DFT results

NiCoRu (space group I4mm); SevenNet-l3i5 (machine-learned potential); volume of the conventional unit cell (Z = 2) 70.41 Å³; volume per atom 11.74 Å³